Ta₂Al₃ in C2/m
functional: DFT-r2SCAN
interband ε2 (3 eV): 16
interband ε2 (5 eV): 13

Cs₂NiTe₂ in Immm
functional: r2SCAN+rVV10
electron effective mass: 1.00 electron masses

Cr₃Se₈ in R3̄
functional: DFT-r2SCAN
magnetisation: 0.41 T
spin polarisation at Fermi level: -13 %

Sr₃In₂SnGe in Imm2
functional: DFT-HSE06
lowest optical phonon at the zone centre (negative if imaginary): 41.87 cm⁻¹

SrCaAlNbO₆ in F4̄3m
functional: vdW-DF-cx
hole mass (harmonic mean over directions): 1.143 m_e
shear modulus (Hill average): 117.2 GPa
Young's modulus (Hill average): 289.7 GPa
highest zone-centre vibration of the computed cell: 870.0 cm⁻¹
Poisson's ratio (Hill average): 0.236
longitudinal speed of sound in a polycrystal: 8.314 km/s

YAlTiO₅ in Pbam
functional: DFT-r2SCAN
highest polar longitudinal frequency: 866 cm-1

BaRhGa in P4/nmm
functional: r2SCAN+rVV10
plasma frequency: 1.00 eV
rms Fermi velocity: 2.46 ×10⁵ m/s
resistivity times mean free path: 130 ×10⁻¹⁶ Ω m²
lowest plasma frequency: 0.81 eV
highest plasma frequency: 1.09 eV
resistivity times mean free path along best axis: 113 ×10⁻¹⁶ Ω m²

TlCe₄S₈ in C2/m
functional: r2SCAN+rVV10
plasma frequency: 0.12 eV
rms Fermi velocity: 0.12 ×10⁵ m/s
resistivity times mean free path: 411 ×10⁻¹⁶ Ω m²
lowest plasma frequency: 0.04 eV
highest plasma frequency: 0.16 eV
resistivity times mean free path along best axis: 258 ×10⁻¹⁶ Ω m²

NbRh2 in Fd-3m
functional: DFT-PBEsol
volume: 15.2 Å³ per atom

CaAu₅ contact to diamond(100)
functional: DFT-r2SCAN
interface energy: 4.52 J/m²

Rb₂Hf₃Te₇ in P6₃/m
functional: r2SCAN+rVV10
formation energy: -1.06 eV per atom

C₁₀H₁₀O₄S₂ in P1̄
functional: r2SCAN+rVV10
nearest neighbours (H–O): 1.01 Å
nearest neighbours (C–H): 1.08 Å
nearest neighbours (C–O): 1.23 Å
nearest neighbours (C–C): 1.39 Å
nearest neighbours (C–S): 1.76 Å

Rh on Ga2AsSb(110)
functional: r2SCAN with HSE06 band edges
remark: this method failed a lab check: a barrier's change between two contacts on one III–V crystal; this method failed a lab check: a barrier's change between two nitrides or other such compounds on Si or Ge
electron barrier: 0.15 eV
hole barrier: 0.26 eV

rhodium monoboride (RhB) in P6₃/mmc, holes in the valence band
functional: r2SCAN+SOC
remark: The undoped crystal's own electrons and holes change the coefficient by 10 μV/K or more up to 10²¹ per cm³ at 300 K, up to 10²¹ at 600 K and up to 10²¹ at 900 K, and the second set's often at heavier doping and lower temperature too. Those values hang on the overlap, and on giving electrons and holes the same relaxation time. r2SCAN can close a real gap. HSE06 gives these bands no gap
Seebeck coefficient at 300 K (doping 1e+18 per cm³): 0 μV/K
Seebeck coefficient at 300 K (doping 1e+19 per cm³): 0 μV/K
Seebeck coefficient at 300 K (doping 1e+20 per cm³): 0 μV/K
Seebeck coefficient at 300 K (doping 1e+21 per cm³): 0 μV/K

divanadium carbide (V₂C) in P3̄m1, (011̄3) surface
functional: DFT-r2SCAN
work function: 4.05 eV

MnTaV₂O₈ in Cmmm
functional: r2SCAN+SOC
orbital moments (spins along c, Mn): -0.015 μB
orbital moments (spins along c, Ta): -0.004 μB
orbital moments (spins along c, V): -0.019 μB
orbital moments (spins along a, Mn): -0.015 μB
orbital moments (spins along a, Ta): -0.004 μB
orbital moments (spins along a, V): -0.023 μB